First-principles data

According to PET-OMAD-S (machine-learned potential), Hg4S3Te [P3m1] has a volume of the unit cell of 219.5 Å³ and a number of formula units Z of 1.

According to RPBE, 3R-silver gallium oxide has a unit cell volume (hexagonal axes, 12 atoms) of 154.8 Å³ and a volume per atom of 12.90 Å³.

According to r2SCAN+rVV10, hexagonal MnNiSn [P6$_{3}$/mmc] has a cell volume (6 atoms) of 90.25 Å³.

According to PET-MAD-S 1.6 (machine-learned potential), Cs2AsCl5 [I4mm] has a unit-cell volume (Z = 2) of 554.0 Å³.

At the PBEsol+D3(BJ) level, orthorhombic ordered In$_{0.25}$Al$_{0.5}$Ga$_{0.25}$P [Pmm2] shows a cell volume (8 atoms) of 170.1 Å³.

At the r2SCAN+rVV10 level, tetragonal Ba$_{2}$TaO$_{3}$N [I4mm] shows a unit-cell volume of 226.5 Å³ and a number of formula units Z of 2.

At the DFT-r2SCAN level, cubic HoIr$_{3}$B [Pm-3m] shows a unit cell volume (Z = 1) of 73.35 Å³.

According to HSE06+D3, Rb2HfO3 [Cmcm] has a volume of the unit cell (Z = 4) of 447.4 Å³ and a volume per atom of 18.64 Å³.

At the DFT-r2SCAN level, trigonal Ga$_{2}$Al$_{4}$AsSb$_{5}$ [P3m1] shows a unit-cell volume (12 atoms) of 337.5 Å³.

According to r2SCAN+rVV10, rock-salt tin antimonide [Fm-3m] has a unit cell volume of 227.4 Å³ and a number of atoms in the cell of 8.

According to MACE-MPA-0 (machine-learned potential), orthorhombic Ta$_{3}$Rh$_{5}$ [Cmmm] has a unit cell volume (16 atoms) of 247.4 Å³.

At the MACE-MPA-0+D3(BJ) (machine-learned potential) level, orthorhombic InGaAlP$_{3}$ [C222] shows a volume of the unit cell of 529.1 Å³, a number of atoms in the cell of 24 and a volume per atom of 22.05 Å³.

At the DFT-r2SCAN level, trigonal PbZnTeO$_{6}$ [P321] shows a conventional cell volume (27 atoms) of 324.3 Å³.

At the DFT-r2SCAN level, orthorhombic Ag$_{2}$BeSiO$_{4}$ [C222$_{1}$] shows a conventional cell volume of 362.2 Å³ and a number of formula units Z of 4.

According to DFT-r2SCAN, tetragonal Li$_{4}$Au$_{2}$ZnSn [P-4m2] has a cell volume V of 126.6 Å³, a number of formula units Z of 1 and a volume per atom of 15.83 Å³.

At the MACE-MPA-0 (machine-learned potential) level, SrCuSi2 [Cmcm] shows a conventional cell volume (Z = 4) of 310.0 Å³.

According to DFT-HSE06, rhombohedral FrRuF$_{6}$ [R-3] has a cell volume (hexagonal axes) of 490.4 Å³, a number of atoms in the cell of 24 and a volume per atom of 20.43 Å³.

According to Stillinger-Weber (force field), hexagonal ordered ZnS$_{0.5}$Se$_{0.5}$ [P6$_{3}$mc] has a unit cell volume (8 atoms) of 171.4 Å³ and a volume per atom of 21.42 Å³.

According to DFT-PBEsol, tetragonal Mo$_{2}$CuAl$_{5}$ [P4/mmm] has a cell volume (8 atoms) of 115.2 Å³.

At the DFT-PBE level, tetragonal PbTiO3 [P4mm] shows a volume of the unit cell (Z = 1) of 70.27 Å³.

According to rev-vdW-DF2, SnPbSeTe [Pm] has a unit-cell volume of 250.7 Å³ and a number of atoms in the cell of 8.

According to DFT-r2SCAN, tetragonal ZrCdIn$_{2}$ [I4/mmm] has a volume of the conventional unit cell of 350.4 Å³ and a number of atoms in the cell of 16.

According to DFT (LDA), Mo3Ta5 [P4/mmm] has a unit cell volume of 130.7 Å³, a number of atoms in the cell of 8 and a volume per atom of 16.33 Å³.

According to PET-OMat-S+D3(BJ) (machine-learned potential), trigonal magnesium silicon nitride [P3m1] has a unit cell volume of 43.18 Å³ and a number of atoms in the cell of 4.

At the PBEsol+D3 level, wurtzite magnesium telluride shows a unit-cell volume of 131.7 Å³ and a number of atoms in the cell of 4.

According to DFT-r2SCAN, rhombohedral TaBe$_{3}$ [R-3m] has a conventional cell volume (hexagonal axes) of 373.7 Å³ and a number of atoms in the cell of 36.

At the r2SCAN+rVV10 level, tetragonal Nb$_{4}$MoGaSn$_{2}$ [I4/mcm] shows a conventional cell volume (Z = 4) of 572.5 Å³.

According to DFT (LDA), AgHg2GaS4 [I-42m] has a unit cell volume (16 atoms) of 363.0 Å³ and a volume per atom of 22.69 Å³.

According to DFT-PBE, trigonal ordered Ge$_{0.75}$Si$_{0.25}$ [P-3m1] has a unit cell volume (8 atoms) of 183.6 Å³.

According to DFT-r2SCAN, monoclinic GeSiS$_{3}$ [P2$_{1}$/c] has a unit cell volume (Z = 4) of 493.0 Å³.

At the DFT-HSE06 level, tetragonal Sc$_{8}$Si$_{5}$C [I-4] shows a unit-cell volume of 520.7 Å³, a number of formula units Z of 2 and a volume per atom of 18.59 Å³.

At the DFT-r2SCAN level, orthorhombic CaHf$_{2}$Ir$_{2}$ [Fmmm] shows a conventional cell volume (Z = 4) of 438.7 Å³.